Crystal  Symmetry  Method  Result
Sr2HfTiO6  P4/mmm, #123  revPBE  volume of the unit cell 134.9 Å³; number of atoms in the cell 10
MgFe4As10  R3m, #160  DFT (PBE)  cell volume V (hexagonal axes) 918.9 Å³; number of atoms in the cell 45; volume per atom 20.42 Å³
CdSnO2  P4mm, #99  r2SCAN+D3(BJ)  cell volume 66.24 Å³; number of formula units Z 1
fluorine  C2/m, #12  HSE06+D3  cell volume V 64.12 Å³; number of atoms in the cell 4; volume per atom 16.03 Å³